[r2SCAN meta-GGA] TiPtZn [P-62m]: interband ε2 at 0.5 eV = 46, interband ε2 at 0.75 eV = 34, interband ε2 at 1 eV = 38, interband ε2 at 1.25 eV = 29, interband ε2 at 1.5 eV = 30, interband ε2 at 2 eV = 26
[r2SCAN meta-GGA] Sc6Sn2C [Fm-3m]: interband ε2 at 0.5 eV = 45, interband ε2 at 0.75 eV = 25, interband ε2 at 1 eV = 10, interband ε2 at 1.25 eV = 12, interband ε2 at 1.5 eV = 13, interband ε2 at 2 eV = 12
[r2SCAN meta-GGA] NaPt2Ga2 [P4/mbm]: interband ε2 at 3 eV = 8.0, interband ε2 at 5 eV = 8.2
[r²SCAN+rVV10] MgBi2 [C2/m]: interband ε2 at 0.5 eV = 57, interband ε2 at 0.75 eV = 47, interband ε2 at 1 eV = 37, interband ε2 at 1.25 eV = 29, interband ε2 at 1.5 eV = 19, interband ε2 at 2 eV = 15